HSE predicts that Cr(SO$_{4}$)$_{2}$ (P1) has a theoretical smallest direct gap of 0.59 eV.

r²SCAN gives the calcium lanthanum bismuth telluride Ca$_{3}$LaBiTe$_{3}$ (P4/mmm) a theoretical smallest direct gap of 0.21 eV.

HSE predicts that Mn$_{3}$(SeO$_{3}$)$_{3}$·H$_{2}$O (P$\bar{1}$) has a theoretical smallest direct gap of 4.03 eV.

r2SCAN+U gives Li4TaVO6 (C2) a theoretical smallest direct gap of 1.51 eV and a bandgap calculated with spin–orbit coupling (SOC) of 1.51 eV.

HSE gives CsCrP$_{2}$Se$_{2}$S$_{5}$ (C2) a theoretical smallest direct gap of 2.88 eV.

HSE predicts that MnAs2Te4 (R-3m) has a theoretical smallest direct gap of 0.75 eV and a bandgap calculated with spin–orbit coupling (SOC) of 0.59 eV.

HSE predicts that double perovskite Ba$_{2}$InTaO$_{6}$ has a theoretical smallest direct gap of 5.93 eV.

HSE gives IrN$_{2}$Cl$_{4}$ (P$\bar{1}$) a theoretical smallest direct gap of 1.15 eV.